Simulation summary

DFT-PBEsol run on tetragonal Ba3La [P4/mmm] finished: ΔE_f = 0.14 eV/atom
DFT-r2SCAN run on BaNb2O6 [P4mm] finished: ΔE_f = -3.04 eV/atom
DFT-r2SCAN run on monoclinic Sc2Zn3Al3 [Pm] finished: ΔE_f = -0.37 eV/atom
DFT-r2SCAN run on monoclinic Ag2SiS3 [Cc] finished: ΔE_f = -0.46 eV/atom
optB86b-vdW run on In3Al3P5Bi [Cm] (remark: doubtful: it includes the strain energy of another functional's geometry) finished: ΔE_f = -0.27 eV/atom
r2SCAN+U run on monoclinic Ca2TiVO6 [P2_1/m] finished: ΔE_f = -3.19 eV/atom
DFT-r2SCAN run on hexagonal LuPtIn [P-62m] finished: ΔE_f = -1.09 eV/atom
DFT-r2SCAN run on KLi2Sc3S6 [C2/m] finished: ΔE_f = -1.97 eV/atom
PET-OMAD-S (machine-learned potential) run on HfNb3CN3 [Pm-3m] finished: ΔE_f = -1.25 eV/atom
DFT-PBEsol run on SrPdIn [Pnma] finished: ΔE_f = -0.66 eV/atom
r2SCAN+D3(BJ) run on C16H4F6P2O2 [P-1] finished: ΔE_f = -0.43 eV/atom
DFT-r2SCAN run on tetragonal Y5Cu2Te [I4/mcm] finished: ΔE_f = -0.51 eV/atom
DFT-r2SCAN run on orthorhombic Mn2Ni5Ge [Pbam] finished: ΔE_f = -0.27 eV/atom
DFT-r2SCAN run on monoclinic Co2Rh [Cm] finished: ΔE_f = 0.03 eV/atom
SevenNet-0+D3(BJ) (machine-learned potential) run on monoclinic C4H10N4S2 [P2_1/c] finished: ΔE_f = -0.17 eV/atom
r2SCAN+U run on trigonal Re2TcO6 [P-31m] finished: ΔE_f = -1.66 eV/atom
DFT-r2SCAN run on tetragonal CrAgAl2 [P4/mmm] finished: ΔE_f = -0.08 eV/atom
DFT-r2SCAN run on Cs2InPu3O12 [R-3m] finished: ΔE_f = -2.41 eV/atom
DFT-PBEsol run on monoclinic ordered CuGaTe0.5Se1.5 [C2] finished: ΔE_f = -0.39 eV/atom
DFT-r2SCAN run on tetragonal BaZrSnO5 [P4/nmm] finished: ΔE_f = -2.61 eV/atom
mBEEF run on Li3AgSc4Se8 [P-3m1] finished: ΔE_f = -1.59 eV/atom
PET-OMat-S (machine-learned potential) run on orthorhombic Ca2PdGa3 [Fmmm] finished: ΔE_f = -0.59 eV/atom
DFT-r2SCAN run on TiNi4Cd3 [I4/mmm] finished: ΔE_f = -0.06 eV/atom
DFT-HSE06 run on monoclinic LaCoB2 [Cc] (remark: doubtful: it includes the strain energy of another functional's geometry) finished: ΔE_f = -0.05 eV/atom
DFT-r2SCAN run on cubic Hf6In2N [Fm-3m] finished: ΔE_f = -0.55 eV/atom
DFT-r2SCAN run on orthorhombic Ca2CuSe3 [Cmc2_1] finished: ΔE_f = -1.59 eV/atom
DFT-r2SCAN run on Ti4Ni4Si7 [I4/mmm] finished: ΔE_f = -0.72 eV/atom
vdW-DF-cx run on trigonal Hg5ZnSe2Te4 [P3m1] (remark: doubtful: it includes the strain energy of another functional's geometry) finished: ΔE_f = -0.12 eV/atom
DFT-r2SCAN run on orthorhombic V4ZnGa3 [Pmna] finished: ΔE_f = -0.19 eV/atom
r2SCAN+rVV10 run on tetragonal Sr4EuCl10 [I4/mmm] finished: ΔE_f = -2.90 eV/atom
DFT-HSE06 run on cubic TcO3 [Pm-3m] finished: ΔE_f = -1.18 eV/atom
rev-vdW-DF2 run on trigonal Ac2SiBr2 [P-3m1] finished: ΔE_f = -1.54 eV/atom